First-principles data

Q: What does r2SCAN give for Re1 Sc2 in Fd-3m?
A: The cell volume V (96 atoms) is 1917 Å³.

Q: What does r²SCAN+D3(BJ) give for S6 Ti2 W1 in P-6m2?
A: The unit-cell volume is 172.2 Å³ and the number of formula units Z is 1.